Compound, Symmetry, Theory, net spin magnetization [T], expt.
HfMn₃Pt₁₂, P4/mmm, r²SCAN with spin–orbit coupling, 0.66, -
BaLa₂CuO₅, I4cm, r²SCAN with spin–orbit coupling, 0.08, "BaLa2CuO5 (La 422-phase, tetragonal P4/mbm): saturation moment per atom = 0.95 μB (per Cu atom)"
V₂NiPd₈, C2/m, r²SCAN with spin–orbit coupling, 0.18, -
Ti3Ta2Co2, C2/m, r²SCAN with spin–orbit coupling, 0.06, -